formula & space group & method & spectral bandwidth of optical hyperbolicity [eV] & chroma & lightness index L* & CIE a* & b* & minimum ħω_p over polarizations [eV] \\
\hline
AgAuTe$_2$ & P$\bar{3}$m1, No. 164 & r2SCAN+rVV10 & 0.00 & 3 & 76 & 0.00 & 3 & 5.31 \\
AsAuLi & F$\bar{4}$3m, No. 216 & r2SCAN & 0.00 & 43 & 78 & 4 & 42 & 6.18 \\